Calculated properties

| compound | space group | functional | remark | result |
|---|---|---|---|---|
| Zr$_5$Ge$_3$O$_{16}$ | C2 | r²SCAN | - | unit cell volume (Z = 2) 517.4 Å³; volume per atom 10.78 Å³ |
| Li$_3$MgAu$_2$In$_2$ | P-4m2 | r²SCAN | - | volume of the conventional unit cell (Z = 1) 139.5 Å³; volume per atom 17.44 Å³ |
| IrPd$_2$Zn | I4/mmm | GGA-PBEsol | - | volume of the unit cell 112.7 Å³; number of formula units Z 2 |
| Zr$_3$Ge$_2$C$_2$ | P-3m1 | r²SCAN | - | cell volume V 114.0 Å³; number of formula units Z 1 |
| Ti$_3$Ru$_3$AsP$_2$ | P3 | r²SCAN | - | volume of the conventional unit cell 253.6 Å³; number of atoms in the cell 18 |
| moncheite (PtTe$_2$) | - | rev-vdW-DF2 | - | volume of the conventional unit cell (Z = 1) 75.39 Å³ |
| Pt$_5$AlSb | P4/mmm | r²SCAN | - | cell volume V (7 atoms) 114.5 Å³ |
| TaPtRhZn | I-4m2 | LDA | - | volume of the unit cell (Z = 2) 115.1 Å³; volume per atom 14.39 Å³ |
| CsY$_2$TlSe$_4$ | P-6m2 | r²SCAN | - | unit-cell volume 246.6 Å³; number of formula units Z 1 |
| Ag2HgSiSeTe3 | P1 | MACE-MPA-0 (machine-learned potential) | - | volume of the conventional unit cell (Z = 2) 508.3 Å³ |
| Zn$_2$STe | P3m1 | r²SCAN | - | volume of the unit cell 95.97 Å³; number of formula units Z 1; volume per atom 23.99 Å³ |
| BaSnO$_2$ | P4/nmm | vdW-DF-C09 | - | unit cell volume 152.7 Å³; number of atoms in the cell 8; volume per atom 19.09 Å³ |
| Mn$_2$Co$_3$Ni$_3$ | P-4m2 | GGA-PBEsol | - | volume of the unit cell 83.67 Å³; number of atoms in the cell 8 |
| Fe$_3$Co$_2$Ni | Cmmm | EAM (force field) | doubtful: it relaxed to a cell whose proportions differ from the given one's by over 8% | conventional cell volume 137.1 Å³; number of atoms in the cell 12 |
| PtTeSe | P-3m1 | rVV10 | - | unit cell volume 289.3 Å³; number of formula units Z 4 |
| CoCu | P-6m2 | PET-OMat-S (machine-learned potential) | - | conventional cell volume 22.69 Å³; number of atoms in the cell 2 |
| epsilon-Ag$_2$V$_4$O$_{11}$ | - | HSE | - | unit-cell volume 417.5 Å³; number of atoms in the cell 34 |
| HgSn2Se3 | C2/m | r2SCAN+rVV10 | - | unit cell volume 318.5 Å³; number of formula units Z 2; volume per atom 26.54 Å³ |
| VRe | Pm-3m | SOGGA | - | cell volume V (Z = 1) 27.00 Å³; volume per atom 13.50 Å³ |
| RhAg$_5$ | P4/mmm | HSE | - | unit cell volume (6 atoms) 102.3 Å³ |
| TlLuMg$_3$S$_5$ | P2$_1$/m | r2SCAN+rVV10 | - | unit cell volume (20 atoms) 406.6 Å³ |
| Pr$_2$Fe$_{12}$P$_7$ | P-6 | GGA-PBE | - | unit cell volume 262.1 Å³; number of formula units Z 1; volume per atom 12.48 Å³ |
| NaLiSb$_2$Se$_4$ | Pmm2 | r²SCAN | - | cell volume V 198.4 Å³; number of formula units Z 1 |
| HfZrTiN$_3$ | P3m1 | PET-MAD-S 1.6 (machine-learned potential) | - | unit cell volume 66.84 Å³; number of formula units Z 1; volume per atom 11.14 Å³ |
| Sn$_4$Ge$_9$Si$_3$ | P3m1 | r²SCAN | - | cell volume V 402.3 Å³; number of formula units Z 1 |
| PdCd | Pm-3m | r²SCAN | - | unit cell volume (Z = 1) 33.93 Å³; volume per atom 16.96 Å³ |
| FeNiB | Fmmm | GGA-PBE | - | cell volume 214.0 Å³; number of formula units Z 8 |
| olivine-type Mn$_2$GeTe$_4$ | - | r2SCAN+rVV10 | - | cell volume V 802.8 Å³; number of formula units Z 4 |
| CoNiSi$_4$ | R-3m | GGA-PBEsol | - | unit cell volume (hexagonal axes, Z = 3) 227.6 Å³ |
| NiCu$_7$In$_4$ | P-3m1 | r²SCAN | - | volume of the conventional unit cell 175.0 Å³; number of atoms in the cell 12; volume per atom 14.58 Å³ |
| Ru$_5$CoAl$_6$ | Cmmm | r²SCAN | - | unit cell volume (24 atoms) 311.4 Å³ |
| Ge$_3$Se$_2$Te | P2$_1$/m | GGA-PBEsol | doubtful: the cell's symmetry or starting geometry may have kept it from a lower structure | unit cell volume (12 atoms) 274.3 Å³ |